{"compound": "CaMoO4 (calcium molybdenum oxide)", "space_group": "C2/m", "system": "(001)-oriented surface, O termination above Mo, from the bulk band edges", "method": "r2SCAN", "E_vac − E_VBM [eV]": 8.21}
{"compound": "Co2PtNi8 intermetallic", "space_group": "C2/m", "method": "EAM (force field)", "bulk modulus K [GPa]": 189}
{"compound": "LiCaAlF6", "space_group": "P-31c", "system": "at 300 K", "method": "r2SCAN", "frequency at 50% cumulative lattice thermal conductivity for 100 nm grains [cm-1]": 81, "frequency at 90% cumulative lattice thermal conductivity for 100 nm grains [cm-1]": 198}
{"compound": "MnOF2", "space_group": "P21/c", "system": "(010)-oriented surface, 4.9 Å film", "method": "SevenNet-0 (machine-learned potential)", "surface formation energy [J/m^2]": 0.38}
{"compound": "KTbSnCl6 (potassium terbium tin chloride)", "space_group": "P-31c", "method": "r²SCAN+rVV10", "Tb–Cl nearest-neighbor distance [Å]": 2.65, "Sn–Cl nearest-neighbor distance [Å]": 2.83, "K–Cl nearest-neighbor distance [Å]": 3.10}
{"compound": "Fr4H3F", "space_group": "Pm-3m", "method": "r²SCAN+rVV10", "electron band mass [m_e]": 0.38}
{"compound": "TiRu4Sn3", "space_group": "I4/mmm", "method": "r2SCAN", "bulk modulus K [GPa]": 209}
{"compound": "monolayer HfSe3 stacked on monolayer PtSe2", "method": "r²SCAN+rVV10 with HSE06 band edges", "remark": "this method failed a lab check: barrier for holes", "VBM of PtSe2 relative to HfSe3 [eV]": -0.119}
{"compound": "Sc3RuPt2Ga3 intermetallic", "space_group": "P-62m", "method": "r2SCAN", "elastic shear modulus [GPa]": 53.4, "tensile modulus [GPa]": 142, "Poisson's coefficient ν": 0.33, "crystal density [g/cm³]": 9.13, "B [GPa]": 134, "universal anisotropic index": 0.17}
{"compound": "Sc4PdAl12 intermetallic", "space_group": "Im-3m", "method": "r2SCAN", "ΔE_f [eV/atom]": -0.52}
{"compound": "Fr2NaCdF6 (francium sodium cadmium fluoride)", "space_group": "Fm-3m", "method": "r2SCAN", "Cd-4d N(E_F) per eV per Cd atom": 1.12, "F-2p N(E_F) per eV per F atom": 0.91}
{"compound": "MoTe2 on MoSSe", "method": "HSE06 with r²SCAN's spin-orbit shift", "theoretical band gap of MoSSe [eV]": 1.94, "theoretical band gap of MoTe2 [eV]": 1.37}
{"compound": "CoSrSeO6", "space_group": "C2", "method": "r²SCAN+U", "N_v at room temperature [cm⁻³]": 7.7e+19, "separation of the two highest valence bands in the VBM spin channel [eV]": 0.31, "absolute energy difference between the majority- and minority-spin VBMs [eV]": 0.14}
{"compound": "Zr3RuIr2Ga3", "space_group": "P-62m", "method": "r2SCAN", "interband imaginary permittivity ε″ at 0.5 eV": 69, "interband imaginary permittivity ε″ at 0.75 eV": 52, "interband imaginary permittivity ε″ at 1 eV": 29, "interband imaginary permittivity ε″ at 1.25 eV": 19, "interband imaginary permittivity ε″ at 1.5 eV": 14, "interband imaginary permittivity ε″ at 2 eV": 15}
{"compound": "SnS2O6F2", "space_group": "P21/c", "method": "r²SCAN+rVV10", "mean Sn on-site force constant [N/m]": 97, "mean S on-site force constant [N/m]": 1279, "mean O on-site force constant [N/m]": 393, "mean F on-site force constant [N/m]": 207}
{"compound": "CaLa2PtO6 (calcium lanthanum platinum oxide)", "space_group": "P21/c", "system": "at 600 K", "method": "r2SCAN", "frequency at 50% cumulative lattice thermal conductivity for 100 nm grains [cm-1]": 58, "frequency at 90% cumulative lattice thermal conductivity for 100 nm grains [cm-1]": 162}